crystal	symmetry	case	functional	remark	cross-section at the first peak of the P K edge by the Bethe-Salpeter equation [Mb]
Al2Na2O12P2S	Cc	element: P	the Bethe-Salpeter equation for an X-ray absorption spectrum (on r²SCAN's bands)	at one of P's 2 sites	1.28